Calculated properties

[PBE+D3(BJ)] Mo₂SSeTe₂ in P3m1: conventional cell volume = 126.2 Å³, number of formula units Z = 1
[PBEsol] spinel MgIn₂S₄: conventional cell volume (56 atoms) = 1245 Å³
[PBEsol] MgSnP₂ in Ima2: conventional cell volume (Z = 4) = 337.5 Å³
[rSCAN] cuprostibite (Cu₂Sb): conventional cell volume (6 atoms) = 96.90 Å³